Computed values

1. LiCuGaAlS₄ (I4̄), P_S: r2SCAN+rVV10 width of the acceptor-related luminescence band at room temperature 0.31 eV, Huang-Rhys factor of the defect 6.7